PET-OMAD-S (machine-learned potential) predicts that Cd3ZnPt4La3 (space group No. 8) has a speed of sound (shear waves, polycrystal) of 1.164 km/s and a θ_D from elastic constants of 140.6 K. HSE06 predicts that TlRb2Cs2Br5 (space group No. 5) has a speed of sound (shear waves, polycrystal) of 1.222 km/s and a θ_D from elastic constants of 114.3 K. MACE-MPA-0 (machine-learned potential) predicts that GaInMo2O8 (space group No. 44) has a speed of sound (shear waves, polycrystal) of 3.433 km/s and a θ_D from elastic constants of 502.3 K. PBEsol gives AgFrS (space group No. 63) a speed of sound (shear waves, polycrystal) of 1.040 km/s and a θ_D from elastic constants of 104.2 K. PBEsol gives Zn2HgCdTe3Se (space group No. 8) a speed of sound (shear waves, polycrystal) of 1.700 km/s and a θ_D from elastic constants of 183.7 K. PBEsol predicts that Al4N3P (space group Amm2) has a speed of sound (shear waves, polycrystal) of 5.056 km/s and a θ_D from elastic constants of 720.3 K. PBEsol predicts that GeAl2O4 (space group No. 40) has a speed of sound (shear waves, polycrystal) of 3.039 km/s and a θ_D from elastic constants of 419.9 K. MACE-MPA-0 (machine-learned potential) gives GaCrF6 (space group No. 143) a speed of sound (shear waves, polycrystal) of 3.506 km/s and a θ_D from elastic constants of 485.7 K. PBEsol predicts that AuYSrSe3 (space group No. 63) has a speed of sound (shear waves, polycrystal) of 1.589 km/s and a θ_D from elastic constants of 183.3 K. HISS predicts that Al5P4Sb (space group I-4) has a speed of sound (shear waves, polycrystal) of 4.163 km/s and a θ_D from elastic constants of 493.1 K. PET-OMAD-S (machine-learned potential) gives Mg2Hg4Se5S (space group Cm) a speed of sound (shear waves, polycrystal) of 1.405 km/s and a θ_D from elastic constants of 157.1 K. r2SCAN gives Pt2CoCr (space group No. 123) (remark: doubtful: the cell isn't fully relaxed) a speed of sound (shear waves, polycrystal) of 1.948 km/s and a θ_D from elastic constants of 271.2 K. PBEsol gives AuCuBaF6 (space group No. 5) a speed of sound (shear waves, polycrystal) of 1.691 km/s and a θ_D from elastic constants of 225.1 K. PBEsol predicts that VMn2CoO6 (space group No. 146) (remark: doubtful) has a speed of sound (shear waves, polycrystal) of 3.554 km/s and a θ_D from elastic constants of 562.8 K. PBEsol gives CrSnAgSe3 (space group No. 63) a speed of sound (shear waves, polycrystal) of 1.554 km/s and a θ_D from elastic constants of 183.7 K. PET-OMAD-S (machine-learned potential) predicts that InP (indium monophosphide) (space group No. 136) has a speed of sound (shear waves, polycrystal) of 2.156 km/s and a θ_D from elastic constants of 240.8 K. In the lab, InP (zincblende, F-43m) shows a transverse speed of sound of 3.1 km/s (300 K) and a Debye temperature of 321 K (0 K).